Computed values

NaCuZrSe3 (No. 62)
functional: Boltzmann equation in the hybrid HSE06
share of the lattice thermal conductivity that is tunnelling between modes at 300 K by the Boltzmann equation in HSE06: 15.55 %
mean width of the phonons, as a share of their frequency, at 300 K by the Boltzmann equation in HSE06: 4.80 %
mean lattice thermal conductivity in HSE06 at 300 K: 1.3 W/(m K)

LaWBO6 (No. 4)
functional: Boltzmann equation in the hybrid HSE06
share of the lattice thermal conductivity that is tunnelling between modes at 300 K by the Boltzmann equation in HSE06: 14.44 %
ratio of the best direction's lattice thermal conductivity to the worst's at 300 K by the Boltzmann equation in HSE06: 2.89
lattice thermal conductivity in its worst direction at 300 K by the Boltzmann equation in HSE06: 1.44 W/(m K)
mean width of the phonons, as a share of their frequency, at 300 K by the Boltzmann equation in HSE06: 2.98 %
mean lattice thermal conductivity in HSE06 at 300 K: 2.45 W/(m K)